DFT results

Ba4AsSe2I in P2/m; r²SCAN+rVV10; conventional cell volume (Z = 1): 306.0 Å³
triclinic Ga₂InAl₅P₆As₂ in P1; PET-OMat-S (machine-learned potential); cell volume V: 354.5 Å³; number of formula units Z: 1
SrBi2O6 in P-31m; r²SCAN; volume of the unit cell (9 atoms): 144.5 Å³
tetragonal magnesium telluride (MgTe) in P4₂/mnm; LDA; unit cell volume (8 atoms): 274.5 Å³